First-principles data

crystal & space group & functional & bulk modulus B [GPa] \\
\hline
cubic MgRuRhGe & F-43m, no. 216 & r2SCAN & 192 \\